We ran HISS on MnFeNiGa (space group F-43m) and found that its DOS near E$_F$ (about ±0.2 eV) is 0.579 states/eV per atom, its spin polarization near the Fermi level is -56.21 % and its maximum site-projected spin moment is 3.871 μ_B.

When Rb2NaZnAs2 (space group Ibam) is calculated with DFT-HSE06, the calculated spin-resolved band gap (one channel) is 1.83 eV.

We ran r²SCAN+rVV10 on C$_{12}$H$_{18}$Cd$_3$N$_{12}$O$_2$S$_4$ (space group P$\bar{1}$, #2) and found that its closest O–H contact distance is 0.97 angstrom, its closest C–H contact distance is 1.08 angstrom, its closest C–N contact distance is 1.31 angstrom, its closest C–S contact distance is 1.71 angstrom and its closest Cd–O contact distance is 2.23 angstrom.

We ran r²SCAN+U on pyrolusite (MnO$_2$) (for T = 300 K) and found that its κ$_L$ along a in a single 100 nm grain is 26 W/m-K, its b-axis κ$_{ph}$ within one 100 nm crystallite is 26 W/m-K and its c-axis lattice thermal conductivity of a single 100 nm grain is 50 W/m-K.

When Hf$_2$GaGe$_3$ (space group Amm2, #38) is calculated with DFT-r2SCAN, the absorption cross section per unit volume of a small sphere in water from 400 to 700 nm is 9.6 μm²/μm³ and the absorption cross section per unit volume of a small sphere in water from 700 to 1350 nm is 4.5 μm²/μm³.

When Ta3W2Cr (space group Cmmm) is calculated with DFT-r2SCAN, the free-carrier plasma frequency is 4.06 eV, the rms band velocity at the Fermi level is 3.68 ×10⁵ m/s, the figure of merit ρ$_{0λ}$ is 12.7 ×10⁻¹⁶ Ω m², the min. plasma freq. is 3.64 eV, the largest principal plasma frequency is 4.73 eV and the electrical resistivity times electron mean free path (ρ·λ) for transport along the best axis is 9.31 ×10⁻¹⁶ Ω m².

In experiments on NiAl (Pm-3m), the density is 5.9 g/cm³ (298 K). When beta-NiAl is calculated with DFT-r2SCAN, the mass density is 6.06 g/cm3, the formation energy ΔE$_{cp}$ relative to the most competing phases is -57 meV/atom, the cohesive energy of the solid is 4.80 eV/atom and the total density of states (TDOS) at E$_F$ is 0.39 per eV per atom.

We ran DFT (LDA) on SrAsPN$_4$ (space group Cc, #9) (at the lattice parameters of CaAsPN$_4$) and found that its calculated E$_g$ (direct) is 3.453 eV.